r²SCAN shifted to the HSE06 gap run on monoclinic ScSnF5 (C2/c) finished: refractive index n_b at 589 nm = 1.62, n(589 nm) nearly ⊥ bc = 1.68, 589 nm refractive index for polarization 3° off the c-axis = 1.70
DFT-r2SCAN run on monoclinic Ca2TiIrO6 (P21/c) finished: crystal density = 6.12 g/cm^3